When Au$_{2}$RhTa (Pmma, no. 51) is calculated with r²SCAN, the EFG tensor eigenvalue V$_{zz}$ for Ta is -1.98 ×10²¹ V/m², the absolute value of the nuclear quadrupole coupling constant of tantalum is 152 MHz, the highest Ta NQR frequency is 31.2 MHz, the EFG tensor eigenvalue V$_{zz}$ for Rh is -8.36 ×10²¹ V/m² and the EFG asymmetry (Rh) is 0.97.

We ran r²SCAN with HSE06 band edges on a hydrogen-site vacancy in LiZn(CO$_{3}$)(OH) (Pmn2$_{1}$, no. 31) and found that its zero-phonon line (ZPL) for electron capture at q = 0 is 3.62 eV.

When IrTe6I3 (R-3c) (at 300 K) is calculated with r²SCAN+rVV10, the third- to second-order force ratio F$_{3}$/F$_{2}$ in percent at classical thermal displacements is 17, the 100 × τ$_{4ph}$⁻¹/τ$_{total}$⁻¹ for heat-carrying modes is 16 and the coherences' conductivity κ$_{C}$ as a percentage of total lattice thermal conductivity is 9.

When Ti3FeIr2Ga2Al (Amm2) is calculated with r²SCAN, the DOS(E$_{F}$) is 0.29 per eV per atom.

We ran r²SCAN+rVV10 on C$_{14}$H$_{28}$N$_{2}$O$_{8}$ (P$\bar{1}$, no. 2) and found that its avg. Bader charge (C) is 0.59 e, its avg. Bader charge (H) is 0.15 e, its avg. Bader charge (O) is -1.27 e and its avg. Bader charge (N) is -1.11 e.

When a germanium-site vacancy in CuLa$_{3}$GeSe$_{7}$ (P6$_{3}$, no. 173) is calculated with r²SCAN+rVV10 with HSE06 band edges, the ZPL energy for hole capture by the -1 charge state is 1.29 eV, the structural relaxation energy after a defect of charge -1 captures a hole is 0.62 eV, the luminescence band maximum for radiative capture of a hole by the defect with charge -1 is 0.67 eV and the spectral width of the emission at T = 300 K (h⁺ capture, initial q = -1) is 0.42 eV.

We ran LDA (VWN) on Mg4Ni3In (P4/mmm) (on the lattice of Mg4Pd3In) and found that its N(E) within ~0.2 eV of E$_{F}$ is 0.530 states/eV per atom.

We ran PBEsol on Cs2SnCl4Br2 (I4/mmm) (remark: doubtful) and found that its hole effective mass (harmonic mean over directions) is 1.315 m₀.

We ran r²SCAN+rVV10 on ZrPd$_{2}$Se$_{3}$ (P2$_{1}$/m, no. 11) and found that its energy cost of exfoliation per unit area (ΔE$_{exf}$) is 25.3 meV/Å², its exfoliation energy per atom is 93 meV atom⁻¹, its monolayer DOS at E$_{F}$ is 0.73 per eV per atom, its work function W of the 2D sheet is 5.49 eV and its out-of-plane distance between a layer's outermost nuclei is 3.49 Å.

We ran r²SCAN+U shifted to the HSE06 gap on Ag2ZnMnO4 (P2/m) and found that its long-wavelength index of refraction is 2.61, its electronic dielectric constant is 6.80, its refractive index at 589 nm is 2.99, its long-wavelength refractive-index anisotropy is 0.098, its birefringence Δn at 589 nm is 0.177 and its photon energy hν at the 1 per micron onset of direct absorption is 2.16 eV.

We ran rVV10 on SnNbS$_{3}$Se (P3m1, no. 156) and found that its bulk modulus K is 41 GPa.

We ran DD-RSH-CAM on LuCdNO (Pmma, no. 51) and found that its computed E$_{g}$ (direct) is 2.342 eV.